Computed values

Crystal  Symmetry  Case  Method  Remark  E_vac − EF [eV]
hexagonal C1 Gd5 Ge3  No. 193  (112̄2) surface plane  r²SCAN  -  3.38
monoclinic Fe10 Si1  No. 12  (511̄) surface plane, top layer Fe10 Si1, then Fe10 Si1  r²SCAN  -  4.80
monoclinic Ni1 Rh2 Se4  No. 12  (100) surface plane, top layer a half layer of Ni, then 2 Se  r²SCAN  -  4.69
SrNi2Sn2  P4/nmm  (101) surface, ending in half a plane of Sr over NiSn  r²SCAN  -  3.00
tetragonal B2 Cr1 Ta2  No. 127  (110) surface plane, top layer a half layer of B, then Ta  r²SCAN  -  4.80
cubic Co1 Ge1 Sn1  No. 216  (110) surface plane, film 18.7 angstroms in thickness  rMS-RPBEl  -  4.40
orthorhombic B2 Mo1 Ni1 W1  No. 44  (001) surface plane, top layer Mo, then W  r²SCAN  -  4.64
TaNiB2  Pnma  (210) surface, no spin  r²SCAN  -  4.69
Hf2Cr2C3  C2/m  (31-1) surface, no spin  r²SCAN  -  3.88
tetragonal Lu1 Ru4 Sc2 W1  No. 123  (100) surface plane  r²SCAN  -  3.00
cubic B1 In2 Pd6  No. 225  (110) surface plane  r²SCAN  -  4.38
monoclinic ordered PtSn₀.₅Si₀.₅  No. 11  (011) surface plane  PBEsol  -  4.57
cubic Ga4 Pt13 Y6  No. 229  (110) surface plane, top layer Y₂Pt₃Ga₂, then 2 Y  r²SCAN  -  4.17
hexagonal As2 Si1 Ti3 Zr3  No. 189  (0001) surface plane, top layer Ti₃As₂, then Zr₃Si  r²SCAN  -  3.89
cubic Al18 Mg3 Mo2  No. 227  (110) surface plane, top layer Mg₂MoAl₃ (out of Mg₂MoAl₄), then 3 Al  r²SCAN  -  3.95
cubic Al1 Co2 Fe1  No. 225  (111) surface plane, top layer a half layer of Fe, then Co  r²SCAN  -  4.02
A15 Nb₃Bi  -  (110) surface plane, top layer Nb, then Nb and Nb  r²SCAN  -  3.58
Hf2 Si1  -  (100) surface slab, approx. thickness 10 Å, Nb instead of the outermost Hf  r²SCAN  -  3.44
monoclinic Ga2 La3 Ni4  No. 12  (010) surface plane, film 6.3 angstroms in thickness  vdW-DF2  -  3.28
Ca2PdAuAl4  Amm2  (100) surface, ending in half a plane of Al over CaAu  r²SCAN  -  3.67
OsSe2  Pa-3  (111) surface  r2SCAN+rVV10  -  5.41
hexagonal As1 P2 Ru3 Ti3  No. 189  (202̄1) surface plane  r2SCAN+rVV10  -  4.32
tetragonal Hf4 Ru1 Zn3  No. 123  (110) surface plane, film 11.5 angstroms in thickness  r²SCAN  -  4.36
MnRu  Pm-3m  (100) surface, ending in Mn over Ru  r²SCAN  -  3.60
tetragonal Au4 Ge1 Mg5  No. 123  (101) surface plane, film 9.5 angstroms in thickness  r2SCAN+SOC  -  3.81
monoclinic ordered InP₀.₅Sb₀.₅  No. 11  (001) surface plane, film 10.8 angstroms in thickness  HSE06  doubtful  4.09
La2Al2Ge3  C2/m  (001) surface, ending in La over Ge  r²SCAN  -  2.40
cubic Mn7 O12 Sr1  No. 204  (100) surface plane, top layer SrMn₃O₄, then 4 O  r²SCAN  -  2.67
orthorhombic Er1 P1 Pd1  No. 62  (001) surface plane, top layer Pd, then P  r²SCAN  -  3.77
orthorhombic Ni1 Ti1  No. 62  (010) surface plane, film 8.1 angstroms in thickness  mBEEF  -  4.37
tetragonal As1 La1 N1 Ru1  No. 129  (100) surface plane, film 8.1 angstroms in thickness  BLYP  -  2.54
monoclinic Al2 Fe3 Ge1  No. 12  (310) surface plane  r2SCAN+rVV10  -  4.53